{"compound": "Na2SrGeI6", "space_group": "R3", "method": "PBEsol+D3", "unit cell volume (hexagonal axes) [Å³]": 1105, "number of formula units Z": 3}
{"compound": "C₂₄H₂₆Cl₂CoN₄O₁₆", "space_group": "P-1", "method": "r2SCAN+rVV10", "unit cell volume (Z = 1) [Å³]": 693.5}
{"compound": "ordered Mg₀.₂₅Zn₀.₇₅Se", "space_group": "P3m1", "method": "DFT-PBEsol", "unit cell volume [Å³]": 186.1, "number of atoms in the cell": 8}
{"compound": "layered perovskite K₂La₂Ti₃O₁₀", "method": "DFT-PBE", "unit cell volume [Å³]": 458.7, "number of formula units Z": 2}
{"compound": "ordered CaTe₀.₅Se₀.₅", "space_group": "P4/mmm", "method": "PET-MAD-S 1.6 (machine-learned potential)", "unit cell volume [Å³]": 108.6, "number of atoms in the cell": 4}
{"compound": "MgBeZn₂Se₄", "space_group": "Aem2", "method": "DFT (r2SCAN)", "volume of the unit cell [Å³]": 704.8, "number of atoms in the cell": 32, "volume per atom [Å³]": 22.03}
{"compound": "YNb2Ir3", "space_group": "P4/mmm", "method": "DFT (r2SCAN)", "volume of the conventional unit cell (Z = 1) [Å³]": 102.6}
{"compound": "cubic GaN", "method": "r2SCANh", "cell volume (8 atoms) [Å³]": 90.32}
{"compound": "K₂Cd₂Si₂O₇", "space_group": "P-31m", "method": "PBE0", "unit cell volume (13 atoms) [Å³]": 170.2, "volume per atom [Å³]": 13.09}
{"compound": "LaPdGe", "space_group": "I4₁md", "method": "hybrid DFT (HSE06)", "volume of the unit cell [Å³]": 277.5, "number of formula units Z": 4}
{"compound": "SrIrGa₃", "space_group": "I4mm", "method": "SevenNet-l3i5 (machine-learned potential)", "volume of the unit cell (Z = 2) [Å³]": 215.1}
{"compound": "CoGeOSe", "space_group": "Pca2₁", "method": "DFT (r2SCAN)", "cell volume V (16 atoms) [Å³]": 299.2}
{"compound": "GdSm₃Co₁₄C₆", "space_group": "P6/mmm", "method": "PBE+U", "unit cell volume (24 atoms) [Å³]": 273.6}
{"compound": "RuZn₃", "space_group": "I4/mmm", "method": "DFT (r2SCAN)", "cell volume V [Å³]": 216.2, "number of formula units Z": 4, "volume per atom [Å³]": 13.51}
{"compound": "Ta₂AuMg", "space_group": "P4/mmm", "method": "OFR2", "conventional cell volume (4 atoms) [Å³]": 70.86}
{"compound": "Ca6BiSbN2", "space_group": "Fm-3m", "method": "DFT-PBEsol", "unit cell volume [Å³]": 897.7, "number of formula units Z": 4}